First-principles data

With DFT (PBEsol), we obtain for triclinic La4 Pd1 Pt3 Y6 (P1, #1) a unit cell volume (Z = 1) of 378.7 Å³ and a volume per atom of 27.05 Å³.
With MACE-MPA-0+D3(BJ) (machine-learned potential), we obtain for orthorhombic Au2 K1 Na1 Se2 (Amm2, #38) (remark: doubtful: it relaxed to a cell whose proportions differ from the given one's by over 8%) a unit cell volume (12 atoms) of 319.2 Å³ and a volume per atom of 26.60 Å³.